Computed values

## Cmc21 Rb2Se3(110) on I-42m Ag2BaGeS4(100)
r²SCAN+rVV10 results
work of separation W_sep: 0.499 J m-2
shortest interatomic distance across the interface: 2.86 Å
interface dipole barrier: -1.25 eV

## Fm-3m Ag(111) on I-42d CuAlS2(110)
r²SCAN+rVV10 results
remark: this method failed a lab check: work of separation
work of separation W_sep: 0.895 J m-2

## hexagonal BN(0001) on tetragonal AgAlS₂(110), coincidence cell 2
r²SCAN+rVV10 results
work of separation W_sep: 0.245 J m-2
shortest interatomic distance across the interface: 3.15 Å
interface dipole barrier: -0.180 eV

## monoclinic CuAl(101̄) on hexagonal Ru(101̄1)
r²SCAN+rVV10 results
work of separation W_sep: 4.33 J m-2
shortest interatomic distance across the interface: 2.43 Å
junction contact potential: -0.706 eV

## monoclinic As₂Te₃(100) on tetragonal BaZrN₂(001)
r²SCAN+rVV10 results
work of separation W_sep: 0.544 J m-2
shortest interatomic distance across the interface: 2.06 Å
interface dipole barrier: 2.10 eV

## orthorhombic NiGe(001) on cubic CdS(110)
r²SCAN+rVV10 results
remark: this method failed a lab check: work of separation
work of separation W_sep: 0.96 J m-2

## cubic Mo(110) on tetragonal IrO₂(100), coincidence cell 2
r²SCAN+rVV10 results
work of separation W_sep: 5.10 J m-2
shortest interatomic distance across the interface: 2.03 Å
junction contact potential: -1.51 eV

## TiSi₂(021) [Cmcm] on rhombohedral RbDyO₂(101̄4)
r²SCAN+rVV10 results
remark: this method failed a lab check: work of separation
work of separation W_sep: 1.22 J m-2

## interface between Ag(001) and C40-structured TaSi₂(112̄1)
r²SCAN+rVV10 results
work of separation W_sep: 2.23 J m-2
adhesion work (no more than twice the surface energy of the metal): 2.23 J m-2
Young's contact angle: 44 °
equilibrium interfacial distance d0: 2.08 Å

## P6/mmm ThNi2(10-10) on Fm-3m GdSb(100)
r²SCAN+rVV10 results
work of separation W_sep: 2.61 J m-2
shortest interatomic distance across the interface: 2.48 Å
junction contact potential: 0.577 eV

## cubic Ta(111) on cubic ZrMo₂(111)
r²SCAN+rVV10 results
work of separation W_sep: 5.48 J m-2
shortest interatomic distance across the interface: 2.58 Å
junction contact potential: -0.766 eV

## P21/m MoTe2(001) on Fm-3m CaSe(100), fit 2
r²SCAN+rVV10 results
remark: this method failed a lab check: work of separation
work of separation W_sep: 0.301 J m-2

## cubic TiN(100) on trigonal Sb₂Te(0001)
r²SCAN+rVV10 results
work of separation W_sep: 0.63 J m-2
shortest interatomic distance across the interface: 3.02 Å
junction contact potential: -1.51 eV

## tetragonal Pd₄S(001) on W(100) [Im3̄m]
r²SCAN+rVV10 results
work of separation W_sep: 5.48 J m-2
shortest interatomic distance across the interface: 2.64 Å
junction contact potential: 0.349 eV

## orthorhombic SnS(100) on cubic AlAs(110)
r²SCAN+rVV10 results
work of separation W_sep: 0.474 J m-2
shortest interatomic distance across the interface: 2.28 Å
interface dipole barrier: -1.04 eV

## Pb(111) on ZnO(10−10) (wurtzite structure)
r²SCAN+rVV10 results
remark: this method failed a lab check: a work of adhesion's change between two substrates
work of separation W_sep: 0.80 J m-2
adhesion work (no more than twice the surface energy of the metal): 0.80 J m-2
Young's contact angle: 44 °

## tetragonal CuAl₂(110) on cubic Ta(110)
r²SCAN+rVV10 results
work of separation W_sep: 3.91 J m-2
shortest interatomic distance across the interface: 2.67 Å
junction contact potential: -0.442 eV

## P21/m TaSe3(10-1) on Fm-3m TaN(100)
r²SCAN+rVV10 results
work of separation W_sep: 0.91 J m-2
shortest interatomic distance across the interface: 2.54 Å
junction contact potential: 2.08 eV

## hexagonal Ta₂GaC(0001) on trigonal ZrS₂(0001)
r²SCAN+rVV10 results
remark: this method failed a lab check: work of separation
work of separation W_sep: 2.14 J m-2

## orthorhombic TiSi(001) on tetragonal BaMoO₄(112), coincidence cell 2
r²SCAN+rVV10 results
remark: this method failed a lab check: work of separation
work of separation W_sep: 1.09 J m-2

## cubic Al(110) on orthorhombic LaAsTe(001)
r²SCAN+rVV10 results
remark: this method failed a lab check: work of separation
work of separation W_sep: 1.02 J m-2

## two-layer GaSiTe slab
r²SCAN+rVV10 results
remark: this method failed a lab check: work of separation
ideal work of separation: 0.26 J m-2

## tetragonal Y₂BiO₂(001) on tetragonal InGaSb₂(001) [zincblende (100)]
r²SCAN+rVV10 results
remark: this method failed a lab check: work of separation
work of separation W_sep: 1.83 J m-2

## Pnnm Pd2B(010) on I-42d CuInS2(110)
r²SCAN+rVV10 results
remark: this method failed a lab check: work of separation
work of separation W_sep: 1.39 J m-2